First-principles data

Compound, Space group, Method, Result
hexagonal Ga3CoHf3Ge2, P-62m, r2SCAN + SOC, orbital contribution to the Co magnetic moment with spins oriented along the c axis 0.054 μB; m_orb(Co) for M ∥ a 0.073 μB
tetragonal Au3Ni, I4/mmm, r2SCAN + SOC, orbital contribution to the Ni magnetic moment with spins oriented along the c axis 0.064 μB
TaFe4Ga, F-43m, r2SCAN + SOC, m_orb(Ta) for M ∥ a -0.051 μB; m_orb(Fe) for M ∥ a 0.053 μB
tetragonal TiMg2Sc2, I4/mmm, r2SCAN + SOC, orbital contribution to the Ti magnetic moment with spins oriented along the c axis -0.010 μB
orthorhombic Fe2ScC2, Fddd, r2SCAN + SOC, m_orb(Fe) for M ∥ a 0.002 μB
triclinic CrAgF6, P-1, r2SCAN + SOC, mL(Ag) with the spin axis along [1 0.66 −0.55] 0.049 μB; mL(Cr) with the spin axis along [1 0.66 −0.55] -0.033 μB; mL(Ag) with the spin axis along [0.19 0.07 1] 0.074 μB; mL(Cr) with the spin axis along [0.19 0.07 1] -0.021 μB
tetragonal ZnNi14Nb, P4/mmm, r2SCAN + SOC, orbital contribution to the Nb magnetic moment with spins oriented along the c axis -0.004 μB; m_orb(Nb) for M ∥ a -0.004 μB
orthorhombic NiMnP2, Pmn2_1, r2SCAN + SOC, m_orb(Ni) for M ∥ a 0.001 μB; orbital contribution to the Ni magnetic moment with spins oriented along the c axis 0.003 μB
orthorhombic NbCoTe2, Cmce, r2SCAN + SOC, orbital magnetic moment of cobalt with spins along the b axis 0.062 μB; orbital magnetic moment of niobium with spins along the b axis -0.005 μB; orbital contribution to the Co magnetic moment with spins oriented along the c axis 0.050 μB; orbital contribution to the Nb magnetic moment with spins oriented along the c axis -0.002 μB
orthorhombic NiCo, Pnma, r2SCAN + SOC, orbital magnetic moment of cobalt with spins along the b axis 0.068 μB; orbital magnetic moment of nickel with spins along the b axis 0.041 μB; m_orb(Co) for M ∥ a 0.069 μB; m_orb(Ni) for M ∥ a 0.039 μB
monoclinic HfCrCuS4, Cm, r2SCAN + SOC, orbital magnetic moment of copper with spins along the b axis 0.001 μB; mL(Cu) with the spin axis along [−0.06 0 1] 0.003 μB
orthorhombic Ni5Hf, Cmmm, r2SCAN + SOC, m_orb(Hf) for M ∥ a -0.003 μB; orbital contribution to the Hf magnetic moment with spins oriented along the c axis -0.005 μB
tetragonal NiFeZrSc, P4mm, r2SCAN + SOC, m_orb(Ni) for M ∥ a 0.014 μB
KEuHgBi, F-43m, r2SCAN + SOC, m_orb(Eu) for M ∥ a -0.093 μB; m_orb(Hg) for M ∥ a -0.007 μB
cubic chromium disulfide, Fd-3m, r2SCAN + SOC, m_orb(Cr) for M ∥ a -0.027 μB
orthorhombic GaIrCoY2, Imm2, r2SCAN + SOC, orbital magnetic moment of yttrium with spins along the b axis -0.002 μB; orbital magnetic moment of cobalt with spins along the b axis 0.094 μB; orbital contribution to the Y magnetic moment with spins oriented along the c axis -0.003 μB; orbital contribution to the Co magnetic moment with spins oriented along the c axis 0.070 μB
rhombohedral RuFe3Sc2, R-3m, r2SCAN + SOC, orbital contribution to the Sc magnetic moment with spins oriented along the c axis -0.003 μB; m_orb(Sc) for M ∥ a -0.002 μB
K2VBr6, C2/m, r2SCAN + SOC, mL(V) with the spin axis along [0.64 0 1] -0.066 μB; mL(V) with the spin axis along [1 0 −0.80] 0.030 μB
tetragonal FeMnNb6, I4/mmm, r2SCAN + SOC, orbital contribution to the Fe magnetic moment with spins oriented along the c axis 0.050 μB; m_orb(Fe) for M ∥ a 0.052 μB
tetragonal Pt9Fe2Mo, P4/mmm, r2SCAN + SOC, orbital contribution to the Mo magnetic moment with spins oriented along the c axis 0.019 μB; orbital contribution to the Fe magnetic moment with spins oriented along the c axis 0.046 μB; m_orb(Mo) for M ∥ a 0.011 μB; m_orb(Fe) for M ∥ a 0.063 μB
rhombohedral Al3CrSc2, R-3m, r2SCAN + SOC, orbital contribution to the Sc magnetic moment with spins oriented along the c axis -0.002 μB; m_orb(Sc) for M ∥ a -0.002 μB
Li2CrZrS4, P2/m, r2SCAN + SOC, orbital magnetic moment of chromium with spins along the b axis -0.022 μB; orbital magnetic moment of zirconium with spins along the b axis -0.001 μB
orthorhombic Co2NiRb2S4, Fmmm, r2SCAN + SOC, orbital magnetic moment of cobalt with spins along the b axis 0.013 μB; m_orb(Co) for M ∥ a 0.026 μB
tetragonal RhCoSc2, P4/mmm, r2SCAN + SOC, orbital contribution to the Co magnetic moment with spins oriented along the c axis 0.038 μB; orbital contribution to the Rh magnetic moment with spins oriented along the c axis -0.002 μB; m_orb(Sc) for M ∥ a -0.004 μB; m_orb(Co) for M ∥ a 0.039 μB